compound & symmetry & method & result \\
\hline
TaCrN2 & P-6m2 & PET-OMat-S (machine-learned potential) & unit-cell volume 38.85 Å³; number of atoms in the cell 4 \\
Ge2NI & Pmn2_1 & rev-vdW-DF2 & unit cell volume 172.4 Å³; number of formula units Z 2 \\
Cd3GaN & Pm-3m & DFT (PBEsol) & cell volume V (Z = 1) 93.90 Å³ \\
Ag2MnSe2 & P-3m1 & r2SCAN+rVV10 & volume of the unit cell 102.4 Å³; number of formula units Z 1; volume per atom 20.49 Å³ \\
CuAu2In3 & P3m1 & DFT (PBEsol) & unit cell volume (Z = 1) 121.9 Å³ \\
Pb7Ga16CrTe16Se16 & C2 & HSEsol & conventional cell volume 3210 Å³; number of formula units Z 2 \\
Pt6ZnSn & P4/mmm & DFT (r2SCAN) & unit cell volume (Z = 1) 124.2 Å³ \\
LaPdSb3 & Pbcm & r2SCAN+rVV10 & unit cell volume 1041 Å³; number of atoms in the cell 40 \\
Mg4Ga4P3N & I4mm & BEEF-vdW & cell volume 442.9 Å³; number of atoms in the cell 24; volume per atom 18.46 Å³ \\
GaAlN2 & C2/m & DFT (r2SCAN) & unit cell volume 167.0 Å³; number of formula units Z 4 \\
KBaMg3As3 & P4/nmm & r2SCAN+rVV10 & volume of the unit cell (16 atoms) 412.3 Å³ \\
Co3Pt & I4/mmm & DFT (PBEsol) & cell volume (Z = 2) 93.50 Å³; volume per atom 11.69 Å³ \\
Ti2FeF9 & P-3m1 & CHGNet 0.3.0 (machine-learned potential) & unit cell volume (Z = 1) 188.1 Å³ \\
Ni8Rh15VO32 & Cm & r2SCAN+U & volume of the unit cell 1228 Å³; number of atoms in the cell 112 \\
hexagonal PtPb & - & DFT (PBEsol) & cell volume (4 atoms) 87.20 Å³ \\
HfThSi2O8 & I-4m2 & DFT (r2SCAN) & unit cell volume 289.6 Å³; number of atoms in the cell 24 \\
Sc2CuAl & Amm2 & hybrid DFT (HSE06) & cell volume V (8 atoms) 154.0 Å³ \\
indium sulphide & C2/m & DFT (PBEsol) & unit cell volume 455.7 Å³; number of atoms in the cell 20 \\
K2CoNiO4 & P-3m1 & DFT (PBE) & volume of the unit cell 93.53 Å³; number of formula units Z 1; volume per atom 11.69 Å³ \\
Ti3Co4Ag & C2/m & PET-OMat-S (machine-learned potential) & volume of the unit cell 211.0 Å³; number of formula units Z 2; volume per atom 13.19 Å³ \\
Mg32TeSe25S6 & P3m1 & DFT (r2SCAN) & volume of the unit cell 1650 Å³; number of formula units Z 1 \\
Ca2La4As3N2 & I4/mmm & r2SCAN+rVV10 & volume of the conventional unit cell (22 atoms) 564.7 Å³ \\
Y2Cr2CoAl & C2/m & PET-OMat-S (machine-learned potential) & conventional cell volume 215.0 Å³; number of formula units Z 2 \\
L12 Fe3Pt & - & DFT (PBEsol) & unit cell volume 50.09 Å³; number of formula units Z 1 \\